Simulation summary

| Crystal | Space group | Case | Theory | Remark | Result |
|---|---|---|---|---|---|
| C24H20BRb | I-42m | electrons | HSE06 + spin-orbit coupling | - | Seebeck coefficient (1e+18 cm⁻³ doping, 300 K) -626 μV/K; Seebeck coefficient (1e+19 cm⁻³ doping, 300 K) -429 μV/K; Seebeck coefficient (1e+20 cm⁻³ doping, 300 K) -235 μV/K; Seebeck coefficient (1e+21 cm⁻³ doping, 300 K) -63 μV/K |
| Pd(AsF6)2 | P-1, triclinic | electron transport | r²SCAN + spin-orbit coupling | The undoped crystal's own electrons and holes change the coefficient by 10 μV/K or more up to 10¹⁸ per cm³ at 600 K and up to 10¹⁹ at 900 K, and the second set's often at heavier doping and lower temperature too. Those values hang on the gap, and on giving electrons and holes the same relaxation time. r2SCAN usually makes a gap too narrow. HSE06 gives these bands a gap of 2.97 eV; The electrons are so heavy that they may hop rather than move in bands, which the calculation assumes | Seebeck coefficient (1e+18 cm⁻³ doping, 300 K) -762 μV/K; Seebeck coefficient (1e+19 cm⁻³ doping, 300 K) -564 μV/K; Seebeck coefficient (1e+20 cm⁻³ doping, 300 K) -365 μV/K; Seebeck coefficient (1e+21 cm⁻³ doping, 300 K) -163 μV/K |
| Pb3SnTe4 | P4/mmm, tetragonal | electron transport | r²SCAN + spin-orbit coupling | The undoped crystal's own electrons and holes change the coefficient by 10 μV/K or more up to 10¹⁹ per cm³ at 300 K, up to 10¹⁹ at 600 K and up to 10²⁰ at 900 K, and the second set's often at heavier doping and lower temperature too. Those values hang on the gap, and on giving electrons and holes the same relaxation time. r2SCAN usually makes a gap too narrow. HSE06 gives these bands a gap of 0.06 eV | Seebeck coefficient (1e+19 cm⁻³ doping, 300 K) -96 μV/K; Seebeck coefficient (1e+20 cm⁻³ doping, 300 K) -52 μV/K |
| LuSF | R-3m, rhombohedral | electron transport | r²SCAN + spin-orbit coupling | - | Seebeck coefficient (1e+18 cm⁻³ doping, 300 K) -534 μV/K; Seebeck coefficient (1e+19 cm⁻³ doping, 300 K) -338 μV/K; Seebeck coefficient (1e+20 cm⁻³ doping, 300 K) -155 μV/K; Seebeck coefficient (1e+21 cm⁻³ doping, 300 K) -43 μV/K |
| LaNb7O12 | P21/c, monoclinic | electron transport | HSE | - | Seebeck coefficient (1e+18 cm⁻³ doping, 300 K) -614 μV/K; Seebeck coefficient (1e+19 cm⁻³ doping, 300 K) -416 μV/K; Seebeck coefficient (1e+20 cm⁻³ doping, 300 K) -220 μV/K; Seebeck coefficient (1e+21 cm⁻³ doping, 300 K) -43 μV/K |
| ordered BeSe0.5S0.5 | I-42d, tetragonal | electron transport | HSE06 + spin-orbit coupling | - | Seebeck coefficient (1e+18 cm⁻³ doping, 300 K) -464 μV/K; Seebeck coefficient (1e+19 cm⁻³ doping, 300 K) -270 μV/K; Seebeck coefficient (1e+20 cm⁻³ doping, 300 K) -103 μV/K; Seebeck coefficient (1e+21 cm⁻³ doping, 300 K) -25 μV/K |
| ScSnNbO6 | P42nm, tetragonal | electron transport | HSE06 + spin-orbit coupling | - | Seebeck coefficient (1e+18 cm⁻³ doping, 300 K) -523 μV/K; Seebeck coefficient (1e+19 cm⁻³ doping, 300 K) -327 μV/K; Seebeck coefficient (1e+20 cm⁻³ doping, 300 K) -148 μV/K; Seebeck coefficient (1e+21 cm⁻³ doping, 300 K) -44 μV/K |
| CoGeS | P21/c, monoclinic | electron transport | r²SCAN + spin-orbit coupling | The undoped crystal's own electrons and holes change the coefficient by 10 μV/K or more up to 10¹⁹ per cm³ at 300 K, up to 10²⁰ at 600 K and up to 10²¹ at 900 K, and the second set's often at heavier doping and lower temperature too. Those values, of which some even have their sign reversed, hang on the gap, and on giving electrons and holes the same relaxation time. r2SCAN usually makes a gap too narrow. HSE06 gives these bands a gap of 0.39 eV | Seebeck coefficient (1e+18 cm⁻³ doping, 300 K) 129 μV/K; Seebeck coefficient (1e+19 cm⁻³ doping, 300 K) -410 μV/K; Seebeck coefficient (1e+20 cm⁻³ doping, 300 K) -305 μV/K; Seebeck coefficient (1e+21 cm⁻³ doping, 300 K) -126 μV/K |
| C18H12N6O4Zn | C2, monoclinic | electron transport | r²SCAN + spin-orbit coupling | The electrons are so heavy that they may hop rather than move in bands, which the calculation assumes | Seebeck coefficient (1e+18 cm⁻³ doping, 300 K) -703 μV/K; Seebeck coefficient (1e+19 cm⁻³ doping, 300 K) -505 μV/K; Seebeck coefficient (1e+20 cm⁻³ doping, 300 K) -306 μV/K; Seebeck coefficient (1e+21 cm⁻³ doping, 300 K) -104 μV/K |
| ordered Mg0.875Cd0.0625Zn0.0625O | Pmmm, orthorhombic | mobile holes (h⁺) | r²SCAN + spin-orbit coupling | - | Seebeck coefficient (1e+18 cm⁻³ doping, 300 K) 529 μV/K; Seebeck coefficient (1e+19 cm⁻³ doping, 300 K) 330 μV/K; Seebeck coefficient (1e+20 cm⁻³ doping, 300 K) 135 μV/K; Seebeck coefficient (1e+21 cm⁻³ doping, 300 K) 16 μV/K |
| VFeRuAl | F-43m, cubic | electron transport | HSE06 + spin-orbit coupling | - | Seebeck coefficient (1e+18 cm⁻³ doping, 300 K) -460 μV/K; Seebeck coefficient (1e+19 cm⁻³ doping, 300 K) -266 μV/K; Seebeck coefficient (1e+20 cm⁻³ doping, 300 K) -104 μV/K; Seebeck coefficient (1e+21 cm⁻³ doping, 300 K) -29 μV/K |
| MgPt3O6 | Cmmm, orthorhombic | mobile holes (h⁺) | r²SCAN + spin-orbit coupling | The undoped crystal's own electrons and holes change the coefficient by 10 μV/K or more up to 10¹⁹ per cm³ at 600 K and up to 10²⁰ at 900 K, and the second set's often at heavier doping and lower temperature too. Those values hang on the gap, and on giving electrons and holes the same relaxation time. r2SCAN usually makes a gap too narrow. HSE06 gives these bands a gap of 1.21 eV | Seebeck coefficient (1e+18 cm⁻³ doping, 300 K) 684 μV/K; Seebeck coefficient (1e+19 cm⁻³ doping, 300 K) 485 μV/K; Seebeck coefficient (1e+20 cm⁻³ doping, 300 K) 285 μV/K; Seebeck coefficient (1e+21 cm⁻³ doping, 300 K) 72 μV/K |
| high-temperature Ba3Y(BO3)3 | - | electron transport | HSE06 + spin-orbit coupling | - | Seebeck coefficient (1e+18 cm⁻³ doping, 300 K) -489 μV/K; Seebeck coefficient (1e+19 cm⁻³ doping, 300 K) -309 μV/K; Seebeck coefficient (1e+20 cm⁻³ doping, 300 K) -185 μV/K; Seebeck coefficient (1e+21 cm⁻³ doping, 300 K) -69 μV/K |
| Cu2BeSiS4 | I-42m | holes | r²SCAN + spin-orbit coupling | - | Seebeck coefficient (1e+18 cm⁻³ doping, 300 K) 558 μV/K; Seebeck coefficient (1e+19 cm⁻³ doping, 300 K) 362 μV/K; Seebeck coefficient (1e+20 cm⁻³ doping, 300 K) 181 μV/K; Seebeck coefficient (1e+21 cm⁻³ doping, 300 K) 68 μV/K |
| SrCa2BN3 | P4/mmm, tetragonal | electron transport | HSE06 + spin-orbit coupling | - | Seebeck coefficient (1e+18 cm⁻³ doping, 300 K) -374 μV/K; Seebeck coefficient (1e+19 cm⁻³ doping, 300 K) -186 μV/K; Seebeck coefficient (1e+20 cm⁻³ doping, 300 K) -56 μV/K |
| rock-salt KBr | Fm-3m | electrons | r²SCAN + spin-orbit coupling | - | Seebeck coefficient (1e+18 cm⁻³ doping, 300 K) -371 μV/K; Seebeck coefficient (1e+19 cm⁻³ doping, 300 K) -183 μV/K; Seebeck coefficient (1e+20 cm⁻³ doping, 300 K) -54 μV/K |